DFT results

Calculations on Ni3Ga3Bi (P-3m1, no. 164) with r2SCAN meta-GGA yield a cell volume (14 atoms) of 219.9 Å³ and a volume per atom of 15.71 Å³.
Calculations on Ag3Sn (Pm-3m) with r2SCAN meta-GGA yield a volume of the conventional unit cell of 75.45 Å³ and a number of atoms in the cell of 4.
With MACE-MPA-0 (machine-learned potential), we obtain for Co6Si3Ge (Cm) a cell volume (20 atoms) of 238.5 Å³.
Calculations on zeta-Nb2O5 with r2SCAN meta-GGA yield a unit-cell volume of 337.9 Å³, a number of atoms in the cell of 28 and a volume per atom of 12.07 Å³.
Calculations on PbZrO3 (P4mm, no. 99) with DFT (PBE) yield a volume of the conventional unit cell of 74.87 Å³ and a number of formula units Z of 1.
Calculations on TiNb2C2 (R-3m, no. 166) with r2SCAN meta-GGA yield a volume of the conventional unit cell (hexagonal axes) of 187.9 Å³ and a number of formula units Z of 3.
With r2SCAN+SOC, we obtain for Ba2SrSc (P4mm, no. 99) a cell volume V of 198.6 Å³ and a number of formula units Z of 1.
With r2SCAN+U, we obtain for CuScO(AsO4) (Pnma, no. 62) a unit cell volume of 397.1 Å³ and a number of atoms in the cell of 32.
Calculations on NbNi6Al (P-6m2, no. 187) with DFT (PBEsol) yield a unit cell volume of 91.28 Å³ and a number of atoms in the cell of 8.
With DFT (PBE), we obtain for LaAuPb2 (P4/nmm, no. 129) a unit cell volume of 227.8 Å³ and a number of formula units Z of 2.
With DFT-LDA, we obtain for HfNb3Si4 (Pm, no. 6) a volume of the unit cell (8 atoms) of 122.0 Å³.
Calculations on Ru5RhAl6 (P4/mmm) with DFT (PBEsol) yield a volume of the unit cell (Z = 1) of 158.0 Å³ and a volume per atom of 13.17 Å³.